Simulation summary

Formula	Symmetry	Theory	Remark	Formation energy [eV per atom]
Rh5Sn	R32	DFT-LDA	doubtful: it includes the strain energy of another functional's geometry	-0.09